Cr4NiGa3 (space group P-4m2) (double counting: fixed, bands: pbesol, kelvin: 600) was studied in PBEsol+DMFT at 600 K with a fixed double counting, paramagnetic, where its paramagnet's gap by DMFT equals 0.0 eV, its mass enhancement by DMFT equals 3.07, its electronic heat capacity coefficient γ by DMFT, per formula unit equals 72.2 mJ/(mol K²), its paramagnet's largest lasting local moment along one axis by DMFT equals 1.72 μB and its largest instantaneous local moment along one axis by DMFT equals 2.69 μB. Within HSE, orthorhombic Pb2 S3 Sn1 (space group Pmmn, #59) (biaxially strained by +1% in the (001) plane, cell otherwise fixed) is found to have a calculated band gap of 1.3 eV.